{"compound": "TlBiCu2O4", "space_group": "Imm2", "method": "r²SCAN", "cell volume [Å³]": 225.8, "number of atoms in the cell": 16}
{"compound": "Zr2GeSiS8", "space_group": "Pmmm", "method": "MACE-MPA-0 (machine-learned potential)", "cell volume [Å³]": 257.5, "number of atoms in the cell": 12, "volume per atom [Å³]": 21.46}
{"compound": "Ni2Sb2Se5", "space_group": "P3m1", "method": "r²SCAN+rVV10", "cell volume [Å³]": 1580, "number of formula units Z": 8}
{"compound": "LaBN2", "space_group": "R-3c", "method": "r²SCAN+rVV10", "cell volume (hexagonal axes) [Å³]": 929.5, "number of atoms in the cell": 72}
{"compound": "InAl2N3", "space_group": "I-4m2", "method": "optB88-vdW", "cell volume (Z = 2) [Å³]": 146.2, "volume per atom [Å³]": 12.19}
{"compound": "Al5InN6", "space_group": "P2/m", "method": "PBE", "cell volume [Å³]": 110.9, "number of atoms in the cell": 12, "volume per atom [Å³]": 9.241}
{"compound": "hcp zinc", "space_group": "P63/mmc", "method": "r²SCAN", "cell volume [Å³]": 29.04, "number of atoms in the cell": 2}
{"compound": "Sc3AgAl2", "space_group": "P4/mmm", "method": "HSE06", "cell volume (Z = 1) [Å³]": 117.9}
{"compound": "PdSn2", "space_group": "I4/mcm", "method": "r²SCAN", "cell volume (Z = 4) [Å³]": 252.7}
{"compound": "Pt2Pd", "space_group": "I4/mmm", "method": "EAM (force field)", "cell volume (6 atoms) [Å³]": 89.22}
{"compound": "LiPb2PaS5", "space_group": "Cmc21", "method": "r²SCAN+rVV10", "cell volume (Z = 4) [Å³]": 875.2}
{"compound": "platinum trifluoride", "space_group": "R-3", "method": "PBE", "cell volume (hexagonal axes) [Å³]": 349.4, "number of formula units Z": 6}
{"compound": "Mn2NbVO8", "space_group": "P2/m", "method": "MACE-MPA-0 (machine-learned potential)", "cell volume [Å³]": 136.2, "number of formula units Z": 1}
{"compound": "InGa4N5", "space_group": "I-4", "method": "r²SCAN", "cell volume [Å³]": 242.4, "number of atoms in the cell": 20}
{"compound": "Pb3SnS3Se", "space_group": "R3m", "method": "PET-OMAD-S (machine-learned potential)", "cell volume (hexagonal axes) [Å³]": 619.9, "number of atoms in the cell": 24, "volume per atom [Å³]": 25.83}
{"compound": "ZrPd3Si3", "space_group": "Cmcm", "method": "r²SCAN", "cell volume (Z = 4) [Å³]": 422.2}